First-principles data

r2SCAN+rVV10 gives Ca₃Cu₂O₄I₂ in I4/mmm an n-type DOS effective mass of 2.9 m_e, an effective density of states for electrons at T = 300 K of 1.3e+20 cm⁻³, an energy of the next same-spin conduction band above the lowest conduction band of 0.00 eV, a hole effective mass mp* of 0.53 m_e, a mdh* of 2.8 m_e and a Nv at 300 K of 1.2e+20 cm⁻³.